Formula  Symmetry  System  Theory  Remark  Result
C13H11CdCl2NO5(10-1) surface  P21  H termination above H (out of HCl), CN, H (out of C2H), C2H2 (out of C2H3), 3 C, H, H (out of C2H3), 2 C (out of C2H), Cl (out of HCl) and Cl, from the bulk band edges  r2SCAN+rVV10  -  valence band maximum below the vacuum level 4.82 eV
YPSe2S2  P-1  600 K  r2SCAN+rVV10  -  lattice thermal conductivity along the a axis within a single 100 nm grain 1.3 W/(m·K); intragrain lattice thermal conductivity along b for a grain size of 100 nm 1.0 W/(m·K); lattice thermal conductivity along the c axis within a single 100 nm grain 0.38 W/(m·K)
Cs2SrNiF6  Fm-3m  -  hybrid DFT (HSE06)  -  maximum absolute site-projected moment within Ni spheres 1.77 μ_B
ScMnCu4Ga2  P4/mmm  -  DFT (r2SCAN)  -  Mn magnetic moment 3.84 μ_B
Ca9CdO10  C2/m  O vacancy, site 8j at 0.25 0.1 0.25, in the growth that favours it most  r2SCAN with HSE06 band edges  further charges may be stable  defect formation energy of the +2 charge state for EF at the valence band edge -1.99 eV; defect formation energy of the +1 charge state for EF at the valence band edge 0.25 eV; defect formation energy of the 0 charge state for EF at the valence band edge 3.19 eV
MnCo4  I4/m  -  DFT (r2SCAN)  -  ε2 at 0.5 eV excluding the intraband (Drude) term 37; ε2 at 0.75 eV excluding the intraband (Drude) term 26; ε2 at 1 eV excluding the intraband (Drude) term 29; ε2 at 1.25 eV excluding the intraband (Drude) term 30; ε2 at 1.5 eV excluding the intraband (Drude) term 27; ε2 at 2 eV excluding the intraband (Drude) term 22
amorphous Zr30.8La3O66.2  -  -  DFT (r2SCAN)  a learned potential made the glass  static dielectric constant ε0 24.188
K2CdO2  Pbcn  Cl_O  hybrid DFT (HSE06)  -  E(+/0) - E_VBM 2.67 eV; E_CBM - E(+/0) 0.06 eV
luzonite-type In0.25Ga0.75As  -  -  r2SCAN+SOC  -  SOC-induced split-off energy of the valence band 0.34 eV; hole-band spin splitting 0.00 meV; spin-orbit-induced spin splitting in the conduction band 0.00 meV
Mg2RhIn5  Cmcm  -  DFT (r2SCAN)  -  worst-axis ρ0λ 24.7 ×10⁻¹⁶ Ω m²
ordered NaI0.2Cl0.8  I4/m  -  r2SCAN+rVV10 shifted to the HSE06 gap  -  refractive index in the long-wavelength limit 1.65; electronic dielectric constant 2.74; RI at 589 nm 1.68; long-wavelength birefringence 0.000; Δn(589 nm) 0.000; Abbe no. 40
Au3Sn2Bi2(110) surface  C2/m  thickness t = 12.1 Å  HISS  -  density of states within about 0.2 eV of the Fermi energy 0.361 states/eV per atom
cesium hydride  Pm-3m  -  r2SCAN+rVV10  -  rigidity modulus 12 GPa; Young's modulus (Y) 29 GPa
CsLiCe2S4  Cmcm  -  r2SCAN+rVV10  -  largest spin magnetic moment in an atom-centered sphere 1.00 μ_B
Cs4IrO4  C2/m  300 K  DFT (r2SCAN)  -  lattice thermal conductivity along the a axis within a single 100 nm grain 0.67 W/(m·K); intragrain lattice thermal conductivity along b for a grain size of 100 nm 1.0 W/(m·K); lattice thermal conductivity along the c axis within a single 100 nm grain 0.66 W/(m·K)
C12H13Br2N3Pd  P-1  -  r2SCAN+rVV10  -  mean Bader atomic volume of nitrogen 11.0 Å^3; mean Bader atomic volume of hydrogen 6.2 Å^3; mean Bader atomic volume of palladium 19.6 Å^3; mean Bader atomic volume of carbon 10.4 Å^3; mean Bader atomic volume of bromine 36.3 Å^3
Ca8ZnGa2  C2/m  -  DFT (r2SCAN)  -  reflectance at 450 nm 56 %; reflectance at 550 nm 54 %; reflectance at 633 nm 56 %; reflectance at 650 nm 58 %
Cu2MgTiS4  I-42m, #121  Pr at the Cu position, at the defect's most favorable μ limit  r2SCAN with HSE06 band edges  further charges may be stable  E_form (EF at midgap) 2.81 eV
nickel diselenide  P63mc  -  mTASK  -  density of states within about 0.2 eV of the Fermi energy 0.379 states/eV per atom
La3Ag2Si4  C2/m  -  DFT (r2SCAN)  -  electronic DOS at the Fermi energy 0.51 per eV per atom
ScRhGa2  Cmcm  -  DFT (r2SCAN)  -  single-crystal elastic constant C44 58.8 GPa; single-crystal elastic constant C55 75.8 GPa; single-crystal elastic constant C66 6.3 GPa
Eu7H12Br2  P-6  -  DFT (r2SCAN)  -  nearest-neighbour Eu–H distance 2.33 angstrom; nearest-neighbour Eu–Br distance 3.11 angstrom
Cs3Pa3ZrTe8  R-3m  -  r2SCAN+rVV10  -  mean atomic volume 40.2 A^3/atom
Cr2AlC MAX phase  P63/mmc  (10-11) surface, ending in Al over Cr and C  DFT (r2SCAN)  -  work function Φ 4.53 eV
cubic spinel cadmium indate  -  -  HSE06+D3  -  E_f -1.55 eV per atom
Y2RhIrGa2  Pmc21  -  DFT (r2SCAN)  -  plasma energy 2.84 eV; vF,rms 2.96 ×10⁵ m/s; ρ·λ 19.6 ×10⁻¹⁶ Ω m²; minimum plasma frequency 2.46 eV; max. plasma freq. 3.34 eV; ρλ along the most favorable axis 15.2 ×10⁻¹⁶ Ω m²
BiTeCl  P63mc  -  r2SCAN+rVV10  -  net magnetic moment μ 0.00 μB per atom
Bi2NiOsO8  P-1  -  r2SCAN+U  -  nearest-neighbour Os–O distance 1.85 angstrom; nearest-neighbour Ni–O distance 1.92 angstrom; nearest-neighbour Bi–O distance 2.15 angstrom
WMoSe2S2  P3m1  -  r2SCAN+rVV10  -  average phonon frequency of the W atoms 172 cm^-1; average phonon frequency of the Mo atoms 240 cm^-1; average phonon frequency of the Se atoms 201 cm^-1; average phonon frequency of the S atoms 320 cm^-1
Ti3ZnIn2  P4/mmm  -  DFT (r2SCAN)  -  nearest-neighbour Ti–Zn distance 2.77 angstrom; closest In–In contact distance 2.94 angstrom; closest Ti–Ti contact distance 2.94 angstrom
La2SF4  P42/mnm  -  DFT (r2SCAN)  -  me* in the ab plane 6.2 mₑ; c-axis electron effective mass 1.4 mₑ
ordered Sr0.5Ca0.5P  P-62m  -  r2SCAN+rVV10 and r2SCAN  -  mean LO phonon frequency ωLO 34 meV